Simulation summary

crystal; symmetry; method; result
orthorhombic Nb6Ta5Ti; Immm; r2SCAN; "Bader volume averaged over Ti sites 11.8 Å^3; Bader volume averaged over Ta sites 19.3 Å^3; Bader volume averaged over Nb sites 17.9 Å^3"
ZrTiCS; P63mc; r2SCAN; "Bader volume averaged over Zr sites 12.4 Å^3; Bader volume averaged over Ti sites 9.0 Å^3; Bader volume averaged over C sites 14.3 Å^3; Bader volume averaged over S sites 20.3 Å^3"
cubic Ga16Ni7Ti6; Fm-3m; r2SCAN; "Bader volume averaged over Ti sites 11.3 Å^3; Bader volume averaged over Ni sites 13.5 Å^3; Bader volume averaged over Ga sites 15.3 Å^3"
cubic IrMgY4; F-43m; r2SCAN; "Bader volume averaged over Y sites 22.9 Å^3; Bader volume averaged over Mg sites 30.4 Å^3; Bader volume averaged over Ir sites 38.8 Å^3"